Computed values

Compound & Symmetry & Functional & Formation energy relative to the convex hull [meV per atom] & Cohesion energy [eV per atom] & Crystal density [g/cm3] & DFT+SOC formation energy [eV per atom] \\
\hline
Ra4AsI5 & Immm & r²SCAN+rVV10 & 68 & 3.52 & 5.43 & -1.808 \\
CuGaHfSe₃ & Cmcm, no. 63 & DFT (r2SCAN) & 157 & 4.30 & 6.92 & -0.848 \\